[r²SCAN+rVV10 shifted to the HSE06 gap] PbPdBr₆ (C2/c, monoclinic): calculated absorption edge offset above Eg = 0.06 eV, direct absorption edge (α = 10 μm⁻¹) = 1.97 eV, direct-transition absorption coefficient α(589 nm) = 24 per μm, photovoltaic efficiency limit of a 0.5 μm film from direct optical transitions = 27.0 %
[r²SCAN+U+rVV10] MnBrCl₂ (C2/m, monoclinic): formation energy per atom = -1.13 eV per atom
[r²SCAN with spin–orbit coupling] CaCrP2O7 (P-1): magnetocrystalline anisotropy energy per unit volume = 0.50 MJ/m³, magnetic anisotropy energy (MAE) = 0.42 meV per magnetic atom, μ₀H_K = 3.6 T, magnetic hardness parameter κ = 2.26, theoretical limit of the magnetic energy product (BH)_max = 24 kJ/m³, spin magnetization = 0.35 T
[HSEsol] HgGa₂Si₆Se₂ (R3̄m, rhombohedral): formation energy per atom = -0.22 eV per atom
[r²SCAN+rVV10] MgInGaTe₄ (I4̄, tetragonal): minimum gallium–tellurium bond distance d_min = 2.63 Å, minimum indium–tellurium bond distance d_min = 2.81 Å, minimum magnesium–tellurium bond distance d_min = 2.81 Å
[hybrid DFT (HSE06)] F-43m ZnSe(110) on F-43m GaAs(110): VBM of the film relative to the substrate = -1.01 eV; vs lab value: the interface of GaAs with ZnSe: valence band offset = 0.96 eV (in size)
[r²SCAN+U] Cs₃Pb₂CuF₉ (C2/m, monoclinic): maximum sphere-projected spin moment = 0.79 μB
[DFT (r2SCAN)] ordered CuGa₀.₅Al₀.₅S₂ (I4̄, tetragonal), -1.5% uniaxial strain along [110]: hole effective mass (harmonic mean over directions) = 0.665 m_0, strain energy Es = 1.449 meV/atom, axial stress under uniaxial loading (tensile positive) = -1.581 GPa